Calculated properties

## C₃H₉N₉O (No. 4)
r2SCAN results
non-SOC r2SCAN band gap: 4.04 eV

## NaSbH₂Cl₈ (No. 12)
r2SCAN results
non-SOC r2SCAN band gap: 2.51 eV